ordered Sc₀.₂In₀.₈N (space group I-4m2) / revPBE0 / cell volume (20 atoms) 308.3 Å³
W₃Al₈ (space group C2/m) / PET-MAD-S 1.6 (machine-learned potential) / cell volume 328.1 Å³ / number of formula units Z 2 / volume per atom 14.91 Å³
Hg₂SSe (space group Cc) / PET-OMat-S+D3(BJ) (machine-learned potential) / cell volume 887.0 Å³ / number of formula units Z 8
beta-strontium cyanamide / r2SCAN / cell volume (hexagonal axes, Z = 3) 206.3 Å³
Ca₃Sr (space group Pm-3m) / LDA / cell volume 158.6 Å³ / number of formula units Z 1 / volume per atom 39.65 Å³
Sr₃Ga₂ (space group C2/c) / r2SCAN / cell volume 651.4 Å³ / number of formula units Z 4
Sr₂Pd₅Cd₅ (space group P-6m2) / PET-OMAD-S (machine-learned potential) / cell volume 248.8 Å³ / number of atoms in the cell 12 / volume per atom 20.73 Å³
CaMg4Sn2Ge (space group P4/mmm) / r2SCAN / cell volume (8 atoms) 198.6 Å³ / volume per atom 24.82 Å³
ZrPtSi (space group P4/nmm) / PBEsol / cell volume (Z = 2) 115.1 Å³
Cu2ZnIn2S5 (space group Cm) / r2SCAN / cell volume (20 atoms) 417.8 Å³ / volume per atom 20.89 Å³
berlinite aluminum phosphate (space group P3₁21) / PBE / cell volume 247.5 Å³ / number of formula units Z 3 / volume per atom 13.75 Å³
Ag2BrI (space group P63mc) / r2SCAN+D3(BJ) / cell volume (8 atoms) 236.2 Å³ / volume per atom 29.52 Å³
niobium diselenide (NbSe₂) (space group I4₁/a) / PBEsol / cell volume 2201 Å³ / number of formula units Z 32
W₂IrNi (space group Pmmm) / r2SCAN / cell volume 56.32 Å³ / number of formula units Z 1 / volume per atom 14.08 Å³
CrRh₅Ga₄ (space group Pmmm) / r2SCAN / cell volume 272.2 Å³ / number of formula units Z 2
ordered W₀.₇₅Mo₀.₂₅N (space group P3m1) / PBE / cell volume 95.14 Å³ / number of atoms in the cell 8 / volume per atom 11.89 Å³
Ba₂Sr₅Bi₃O₂ (space group I4/mmm) / r2SCAN+rVV10 / cell volume 748.6 Å³ / number of formula units Z 2 / volume per atom 31.19 Å³
SnTiN₂ (space group R-3m) / LDA / cell volume (hexagonal axes) 141.2 Å³ / number of formula units Z 3
Na2CoTe2F (space group P-3m1) / r2SCAN+rVV10 / cell volume (12 atoms) 237.0 Å³
Co₄AgPd (space group P4/mmm) / r2SCAN / cell volume 76.29 Å³ / number of atoms in the cell 6
Ca₂NiPdO₆ (space group R3) / PBEsol / cell volume (hexagonal axes) 352.5 Å³ / number of atoms in the cell 30 / volume per atom 11.75 Å³
LiBiV₂O₇ (space group C2) / PBEsol / cell volume (Z = 2) 301.8 Å³ / volume per atom 13.72 Å³
Pt2GeSi (space group Pmn21) / SevenNet-l3i5 (machine-learned potential) / cell volume 129.6 Å³ / number of formula units Z 2
Nb2CoIr (space group P4/mmm) / MACE-MPA-0 (machine-learned potential) / cell volume 60.45 Å³ / number of atoms in the cell 4
HfPtS₄ (space group P-3m1) / r2SCAN+rVV10 / cell volume (Z = 1) 123.6 Å³
ordered Mg₀.₅Zn₀.₅PbAs₂ (space group I-4) / TM / cell volume 440.0 Å³ / number of atoms in the cell 16
Tl₂Ca₂HfTa₂O₁₀ (space group P2₁/c) / r2SCAN / cell volume 494.0 Å³ / number of atoms in the cell 34 / volume per atom 14.53 Å³
Na₂PdS₂ (space group C2/m) / r2SCAN+rVV10 / cell volume (10 atoms) 201.5 Å³
Pd₄Cu₃Ag (space group P4/mmm) / r2SCAN / cell volume (Z = 1) 112.1 Å³
cubic lanthanum trihydride / MACE-MPA-0 (machine-learned potential) / cell volume 172.6 Å³ / number of atoms in the cell 16
SiGe (space group P-3m1) / PBEsol / cell volume 85.67 Å³ / number of formula units Z 2
Rh3PtZn4 (space group R-3m) / r2SCAN / cell volume (hexagonal axes) 323.0 Å³ / number of atoms in the cell 24